Calculations on C1 Ce1 N4 U4 (R-3m) with r2SCAN meta-GGA yield a formation energy relative to the convex hull of 17 meV atom⁻¹, a cohesive energy of 6.56 eV atom⁻¹, a DOS at the Fermi level of 0.91 per eV per atom, an unrenormalised electronic heat capacity coefficient of 21.5 mJ/(mol K²), a density ρ of 12.64 g cm⁻³ and an energy of formation including the spin-orbit interaction of -1.344 eV atom⁻¹. Calculations on Rh1 Sr2 Zn1 (R3m) with r²SCAN+rVV10 yield a formation energy relative to the convex hull of 0.0 meV atom⁻¹, a cohesive energy of 3.19 eV atom⁻¹, a DOS at the Fermi level of 0.79 per eV per atom, an unrenormalised electronic heat capacity coefficient of 7.48 mJ/(mol K²) and a density ρ of 4.48 g cm⁻³. When Ca1 Hg3 (P63/mmc) is measured, the formation enthalpy is -180 kJ/mol (298 K, Knudsen effusion mass spectrometry). Calculations on Ca1 Hg3 (P63/mmc) with r2SCAN meta-GGA yield a formation energy relative to the convex hull of 0.0 meV atom⁻¹, a cohesive energy of 1.30 eV atom⁻¹, a DOS at the Fermi level of 0.41 per eV per atom, an unrenormalised electronic heat capacity coefficient of 3.88 mJ/(mol K²), a density ρ of 10.85 g cm⁻³ and an energy of formation including the spin-orbit interaction of -0.472 eV atom⁻¹. Calculations on In1 Ir1 Sr1 (C2/m) with r2SCAN meta-GGA yield a formation energy relative to the convex hull of 13 meV atom⁻¹, a cohesive energy of 4.26 eV atom⁻¹, a DOS at the Fermi level of 0.68 per eV per atom, an unrenormalised electronic heat capacity coefficient of 4.83 mJ/(mol K²), a density ρ of 8.73 g cm⁻³ and an energy of formation including the spin-orbit interaction of -0.478 eV atom⁻¹. With r2SCAN meta-GGA, we obtain for In3 Ir1 Rh1 Ti3 (P-6) a formation energy relative to the convex hull of 0.0 meV atom⁻¹, a cohesive energy of 4.81 eV atom⁻¹, a DOS at the Fermi level of 0.33 per eV per atom, an unrenormalised electronic heat capacity coefficient of 6.24 mJ/(mol K²), a density ρ of 9.23 g cm⁻³ and an energy of formation including the spin-orbit interaction of -0.587 eV atom⁻¹. With r2SCAN meta-GGA, we obtain for Ca1 Ga2 Pt5 (Immm) a formation energy relative to the convex hull of 37 meV atom⁻¹, a cohesive energy of 5.27 eV atom⁻¹, a DOS at the Fermi level of 0.30 per eV per atom, an unrenormalised electronic heat capacity coefficient of 5.76 mJ/(mol K²), a density ρ of 13.89 g cm⁻³ and an energy of formation including the spin-orbit interaction of -0.710 eV atom⁻¹. Calculations on Nb2FeAu (P4/mmm) with r2SCAN meta-GGA yield a formation energy relative to the convex hull of 112 meV atom⁻¹, a cohesive energy of 5.26 eV atom⁻¹, a DOS at the Fermi level of 0.82 per eV per atom, an unrenormalised electronic heat capacity coefficient of 7.72 mJ/(mol K²), a density ρ of 11.31 g cm⁻³ and an energy of formation including the spin-orbit interaction of -0.035 eV atom⁻¹. With r2SCAN meta-GGA, we obtain for Ca2NiCu2 (Immm) a formation energy relative to the convex hull of 28 meV atom⁻¹, a cohesive energy of 3.41 eV atom⁻¹, a DOS at the Fermi level of 0.51 per eV per atom, an unrenormalised electronic heat capacity coefficient of 6.00 mJ/(mol K²) and a density ρ of 4.62 g cm⁻³. With r2SCAN meta-GGA, we obtain for NiRh3Ga2 (P-3m1) a formation energy relative to the convex hull of 0.0 meV atom⁻¹, a cohesive energy of 4.98 eV atom⁻¹, a DOS at the Fermi level of 0.35 per eV per atom, an unrenormalised electronic heat capacity coefficient of 5.04 mJ/(mol K²) and a density ρ of 10.67 g cm⁻³. Calculations on ScTaNb2C4 (P2/m) with r2SCAN meta-GGA yield a formation energy relative to the convex hull of 5 meV atom⁻¹, a cohesive energy of 7.67 eV atom⁻¹, a DOS at the Fermi level of 0.29 per eV per atom, an unrenormalised electronic heat capacity coefficient of 5.36 mJ/(mol K²), a density ρ of 8.37 g cm⁻³ and an energy of formation including the spin-orbit interaction of -0.754 eV atom⁻¹. With r2SCAN meta-GGA, we obtain for Li1 Pb1 Pd2 (Fm-3m) a formation energy relative to the convex hull of 7 meV atom⁻¹, a cohesive energy of 3.58 eV atom⁻¹, a DOS at the Fermi level of 0.40 per eV per atom, an unrenormalised electronic heat capacity coefficient of 3.76 mJ/(mol K²), a density ρ of 10.66 g cm⁻³ and an energy of formation including the spin-orbit interaction of -0.413 eV atom⁻¹. With r2SCAN meta-GGA, we obtain for Rh3 Si2 Sr1 (Imma) a formation energy relative to the convex hull of 0.0 meV atom⁻¹, a cohesive energy of 5.53 eV atom⁻¹, a DOS at the Fermi level of 0.34 per eV per atom, an unrenormalised electronic heat capacity coefficient of 4.80 mJ/(mol K²) and a density ρ of 7.61 g cm⁻³. Calculations on Nb3Cu (P4/nmm) with r2SCAN meta-GGA yield a formation energy relative to the convex hull of 33 meV atom⁻¹, a cohesive energy of 5.77 eV atom⁻¹, a DOS at the Fermi level of 0.83 per eV per atom, an unrenormalised electronic heat capacity coefficient of 7.88 mJ/(mol K²) and a density ρ of 8.58 g cm⁻³. Calculations on Al1 Pd9 Sn2 (P4/mmm) with r2SCAN meta-GGA yield a formation energy relative to the convex hull of 23 meV atom⁻¹, a cohesive energy of 4.45 eV atom⁻¹, a DOS at the Fermi level of 0.61 per eV per atom, an unrenormalised electronic heat capacity coefficient of 17.3 mJ/(mol K²), a density ρ of 10.89 g cm⁻³ and an energy of formation including the spin-orbit interaction of -0.523 eV atom⁻¹. Calculations on Pd5 Ti6 Zn1 (Cmmm) with r2SCAN meta-GGA yield a formation energy relative to the convex hull of 47 meV atom⁻¹, a cohesive energy of 4.66 eV atom⁻¹, a DOS at the Fermi level of 0.84 per eV per atom, an unrenormalised electronic heat capacity coefficient of 23.6 mJ/(mol K²) and a density ρ of 7.93 g cm⁻³. Calculations on La2 Sb3 Sc1 (C2/m) with r²SCAN+rVV10 yield a formation energy relative to the convex hull of 49 meV atom⁻¹, a cohesive energy of 4.85 eV atom⁻¹, a DOS at the Fermi level of 0.12 per eV per atom, an unrenormalised electronic heat capacity coefficient of 1.68 mJ/(mol K²), a density ρ of 6.04 g cm⁻³ and an energy of formation including the spin-orbit interaction of -1.344 eV atom⁻¹.